DFT results

Calculations on Cr2TiO5 (Cc) with r2SCAN+U yield a total magnetic moment per atom of 0.00 Bohr magnetons per atom.

Calculations on Ba<sub>3</sub>CaIr<sub>2</sub>O<sub>9</sub> (P-3m1) with DFT (r2SCAN) (remark: the magnetic order is undecided) yield a total magnetic moment per atom of 0.27 Bohr magnetons per atom.

With DFT (r2SCAN), we obtain for HfOs (Pm-3m) a total magnetic moment per atom of 0.00 Bohr magnetons per atom.

Calculations on Nd<sub>3</sub>HgN (Pm-3m) with DFT (PBE) (remark: 4f moments left out) yield a total magnetic moment per atom of 0.00 Bohr magnetons per atom.

Calculations on NaLiZnCl<sub>4</sub> (Pna2<sub>1</sub>) with r2SCAN+rVV10 yield a total magnetic moment per atom of 0.00 Bohr magnetons per atom.

With DFT (PBEsol), we obtain for LiPt<sub>2</sub>Cu (Pmm2) a total magnetic moment per atom of 0.00 Bohr magnetons per atom.

Calculations on KLuSnO<sub>4</sub> (Pmc2<sub>1</sub>) with r2SCAN+rVV10 yield a total magnetic moment per atom of 0.00 Bohr magnetons per atom.

Calculations on Cs<sub>3</sub>NaPb<sub>7</sub>O<sub>16</sub> (Cmcm) with r2SCAN+rVV10 yield a total magnetic moment per atom of 0.00 Bohr magnetons per atom.

Calculations on YRu<sub>3</sub>B<sub>2</sub> (P6/mmm) with DFT (PBEsol) yield a total magnetic moment per atom of 0.00 Bohr magnetons per atom.

With r2SCAN+rVV10, we obtain for BaCaPBr (R3m) a total magnetic moment per atom of 0.00 Bohr magnetons per atom.

Calculations on K<sub>2</sub>CaMgH<sub>6</sub> (Fm-3m) with DFT (r2SCAN) yield a total magnetic moment per atom of 0.00 Bohr magnetons per atom.

Calculations on BaGaCl<sub>5</sub> (P4/nbm) with DFT (PBE) yield a total magnetic moment per atom of 0.00 Bohr magnetons per atom.